[r2SCAN meta-GGA] Rb2YBiTe4 (rubidium yttrium bismuth telluride) (space group P2/m, No. 10): unit-cell volume = 307.7 Å³, number of atoms in the cell = 8, volume per atom = 38.47 Å³
[SevenNet-0 (machine-learned potential)] intermetallic FeRhPdNi (space group Pmmm, No. 47) (remark: doubtful: it relaxed to a cell whose proportions differ from the given one's by over 8%): unit-cell volume (4 atoms) = 53.35 Å³
[r2SCAN meta-GGA] Ta4C2SbAs (space group P-6m2): unit-cell volume (Z = 1) = 119.8 Å³
[r2SCAN meta-GGA] Ca9In10Si12O48 (space group F222, No. 22): unit-cell volume = 3713 Å³, number of atoms in the cell = 316, volume per atom = 11.75 Å³